Computed values

When a 2D sheet of tungsten sulfide selenide is calculated with DFT-LDA (remark: doubtful: it includes the strain energy of another functional's geometry), the mixing enthalpy ΔH<sub>mix</sub> with respect to WSe<sub>2</sub> and WS<sub>2</sub> in the same 2D structure is -2.27 meV atom⁻¹.